Q: What does r²SCAN+U give for Ba4Fe2PtO10 (Cmce)?
A: The volume of the conventional unit cell is 996.9 Å³ and the number of atoms in the cell is 68.

Q: What does r2SCAN meta-GGA give for orthorhombic Ti₂ReB₃ (No. 63)?
A: The unit cell volume (Z = 4) is 240.5 Å³.

Task: estimate the GGA-PBE result for hexagonal HfTiN₂ (No. 187).
Answer: unit cell volume 42.76 Å³ and number of formula units Z 1

Q: What does r2SCAN meta-GGA give for CrMn2Ru (P4/mmm)?
A: The volume of the unit cell is 54.72 Å³ and the number of formula units Z is 1.

Task: estimate the r2SCAN meta-GGA result for monoclinic Fe₁₀Si (No. 12).
Answer: cell volume (Z = 2) 253.9 Å³ and volume per atom 11.54 Å³

Task: estimate the MACE-MPA-0 (machine-learned potential) result for monoclinic Ca₂Sn₂Se₃Te₃ (No. 8) (remark: doubtful: it relaxed to a cell whose proportions differ from the given one's by over 8%).
Answer: volume of the conventional unit cell (20 atoms) 634.3 Å³

Task: estimate the r2SCAN meta-GGA result for Ba4BiTe2I (I4/mmm).
Answer: unit cell volume 723.0 Å³, number of formula units Z 2 and volume per atom 45.19 Å³

Q: What does DFT-LDA give for cubic BaCaFeH₆ (No. 216)?
A: The volume of the unit cell (Z = 4) is 398.1 Å³.

Q: What does EAM (force field) give for trigonal CoPtCu (No. 156)?
A: The unit cell volume (3 atoms) is 37.28 Å³.

Q: What does r2SCAN meta-GGA give for rhombohedral Ba₃SeO₆ (No. 148)?
A: The unit cell volume (hexagonal axes) is 475.2 Å³ and the number of atoms in the cell is 30.

Task: estimate the PET-OMat-S (machine-learned potential) result for LaPdGa (Imm2).
Answer: unit cell volume (12 atoms) 269.6 Å³

Task: estimate the r2SCAN meta-GGA result for CsTl(NO3)2 (R3m).
Answer: cell volume (hexagonal axes, Z = 3) 561.9 Å³ and volume per atom 18.73 Å³

Q: What does PET-MAD-S 1.6+D3(BJ) (machine-learned potential) give for monoclinic C₄H₁₀Cl₂N₁₀Zn (No. 15)?
A: The volume of the unit cell is 1158 Å³ and the number of atoms in the cell is 108.

Task: estimate the GGA-PBE result for hexagonal LiYSi (No. 189).
Answer: cell volume V (9 atoms) 180.4 Å³ and volume per atom 20.04 Å³

Q: What does MACE-MPA-0 (machine-learned potential) give for triclinic BaAu₂SiS₃Se (No. 1)?
A: The unit cell volume is 216.7 Å³ and the number of formula units Z is 1.

Q: What does GGA-PBEsol give for monoclinic RhAs₂ (No. 14)?
A: The unit cell volume is 205.7 Å³ and the number of formula units Z is 4.

Q: What does PET-OMAD-S (machine-learned potential) give for orthorhombic Nb₂CTe (No. 44)?
A: The cell volume V is 130.1 Å³, the number of formula units Z is 2 and the volume per atom is 16.26 Å³.

Q: What does MACE-MPA-0 (machine-learned potential) give for NiHf (R-3m)?
A: The cell volume V (hexagonal axes) is 104.7 Å³ and the number of atoms in the cell is 6.

Q: What does rVV10 give for monoclinic ordered SnS₁.₅Te₀.₅ (No. 12)?
A: The unit cell volume is 627.6 Å³, the number of atoms in the cell is 24 and the volume per atom is 26.15 Å³.

Q: What does r²SCAN+rVV10 give for orthorhombic Cs₂Hg₂TeS₂ (No. 38)?
A: The unit cell volume (14 atoms) is 596.4 Å³.

Task: estimate the r2SCAN meta-GGA result for orthorhombic YAu₆In (No. 25).
Answer: conventional cell volume 152.4 Å³ and number of formula units Z 1

Q: What does GGA-PBE give for tetragonal CeRu₂Si₂ (No. 139)?
A: The conventional cell volume (Z = 2) is 173.5 Å³ and the volume per atom is 17.35 Å³.

Q: What does r²SCAN+U give for cubic BaMg₂Mo₃O₁₂ (No. 198)?
A: The cell volume V (Z = 4) is 1214 Å³ and the volume per atom is 16.86 Å³.

Q: What does LAK give for Ni (Fm-3m)?
A: The unit cell volume is 44.72 Å³, the number of atoms in the cell is 4 and the volume per atom is 11.18 Å³.